| crystal | symmetry | functional | formation enthalpy [eV/atom] | expt. |
|---|---|---|---|---|
| Na2SrCaCl6 | R3 | r2SCAN+rVV10 | -2.5 | - |
| CdSbO2Cl | C2/m | MACE-MPA-0 (machine-learned potential) | -1.3 | - |
| TlAgZrSeS2 | P21/m | r2SCAN | -1.1 | - |
| Ra2AsBr | R-3m | r2SCAN+rVV10 | -1.8 | - |
| PbTcO3 | Fd-3m | r2SCAN | -1.5 | - |
| PbCd5S6 | P3m1 | PET-OMat-S (machine-learned potential) | -0.6 | - |
| Cd3(BO3)2 | R-3c | r2SCAN | -1.9 | - |
| Sr6S5 | C2/m | r2SCAN+rVV10 | -2.2 | - |
| BaNiSi | Pnma | r2SCAN | -0.5 | - |
| ammonium chloride | P-43m | optB86b-vdW | -0.7 | NH4Cl (solid, Pm-3m): formation enthalpy = -314 kJ/mol (298 K) |
| Pd3PtCu2 | Cmmm | r2SCAN | -0.1 | - |
| HfPtAl | P-62m | r2SCAN | -1.1 | - |